{"formula": "Pt4Cu3Al", "sg": "I4/mmm", "xc": "EAM (force field)", "remark": "doubtful: it relaxed to a cell whose proportions differ from the given one's by over 8%; without LO-TO splitting", "ω_max(Γ) [cm-1]": 294}
{"formula": "diamond cubic Si", "sg": "Fd-3m", "case": "Ge on Si's site next to interstitial F", "xc": "HSE06", "remark": "shallow levels aren't counted", "upper limit of the stable charge-state range [e]": 1, "lowest charge at which the defect is stable [e]": -1}
{"formula": "tetragonal Ca(PF6)2", "sg": "P-4m2", "xc": "r2SCAN+rVV10", "density-of-states mass of conduction electrons [m_e]": 0.65, "300 K effective density of conduction-band states N_C [per cm³]": 1.3e+19, "energy of the next conduction band above the lowest one [eV]": 0.43, "effective hole mass [m_e]": 6.0, "hole density-of-states effective mass [m_e]": 8.9, "valence band effective density of states N_v at 300 K [per cm³]": 6.7e+20}
{"formula": "rhombohedral InSe(0001)/tetragonal LuVO4(100) heterojunction", "xc": "r2SCAN+rVV10 with HSE06 band edges", "valence band step from LuVO4 to InSe [eV]": 3.05, "conduction band step from LuVO4 to InSe [eV]": -0.247}
{"formula": "cubic Co5Ga8", "sg": "I-43m", "xc": "LDA", "mass density [g/cc]": 9.05, "ΔE vs. competing phases [meV per atom]": 158, "total DOS at the Fermi energy [per eV per atom]": 0.70}
{"formula": "orthorhombic TiTaPt2", "sg": "Cmmm", "xc": "r2SCAN", "Ti 3d partial density of states at the Fermi level per eV per Ti atom": 0.63, "Ta 5d partial density of states at the Fermi level per eV per Ta atom": 0.69, "Pt 5d partial density of states at the Fermi level per eV per Pt atom": 0.24}
{"formula": "tetragonal Pb2MnSi2O7Cl", "sg": "P4bm", "xc": "HSE06", "volume [Å^3/atom]": 14.9}
{"formula": "monoclinic FeH2P2O7", "sg": "C2/c", "case": "T = 300 K", "xc": "r2SCAN+U", "heat-carrier mean free path (median) [nm]": 19, "median speed of heat-carrying phonons [km s⁻¹]": 3.0}
{"formula": "triclinic Cu2C3S3", "sg": "P-1", "xc": "PBEsol", "density of states within about 0.4 eV of the Fermi energy [states/eV per atom]": 0.222}
{"formula": "ZnIn2TeS3", "sg": "Pm", "case": "orbitals: In S Te Zn", "xc": "r2SCAN+rVV10", "E_exf [meV/Å^2]": 16.8, "In s-orbital character of the VBM in the freestanding monolayer [%]": 0.00, "In p-projected share of the highest occupied states of the isolated monolayer [%]": 3, "S s-orbital character of the VBM in the freestanding monolayer [%]": 0.00, "S p-projected share of the highest occupied states of the isolated monolayer [%]": 1, "Te s-orbital character of the VBM in the freestanding monolayer [%]": 0.00}
{"formula": "tetragonal MgCrPt6", "sg": "P4/mmm", "xc": "r2SCAN", "density of states at the Fermi energy including spin-orbit interaction [per eV per atom]": 1.14, "cohesion energy calculated with SO coupling [eV/atom]": 4.97}
{"formula": "tetragonal LiPb2OsO6", "sg": "I4/m", "xc": "r2SCAN", "number of 2p electrons per oxygen atom in filled states": 4.9, "band center ε_2p − E_F of occupied O states [eV]": -3.81}
{"formula": "HfTiMo4", "sg": "F-43m", "xc": "r2SCAN", "ε_2^inter(0.5 eV)": 24, "ε_2^inter(0.75 eV)": 23, "ε_2^inter(1 eV)": 48, "ε_2^inter(1.25 eV)": 49, "ε_2^inter(1.5 eV)": 48, "ε_2^inter(2 eV)": 41}
{"formula": "tetragonal Cs3Hg2F7", "sg": "I4/mmm", "xc": "r2SCAN", "⟨V_Bader⟩(Cs) [Å^3]": 34.9, "⟨V_Bader⟩(Hg) [Å^3]": 17.4, "⟨V_Bader⟩(F) [Å^3]": 15.7}
{"formula": "Ca2MgAu2", "sg": "P4/mbm", "xc": "r2SCAN", "density of states at the Fermi energy including spin-orbit interaction [per eV per atom]": 0.55}
{"formula": "tetragonal TaNb14Ge", "sg": "P4/mmm", "xc": "r2SCAN", "ρ × λ (worst axis) [×10⁻¹⁶ Ω m²]": 7.43}